Calculated properties

CaGa2P2 (P63/mmc) by HSE06 → computed energy gap 0.8 eV
TiVS4 (P-3m1, trigonal), at the lattice parameters of HfVS4 by PBE+D3(BJ) → computed energy gap 0.0 eV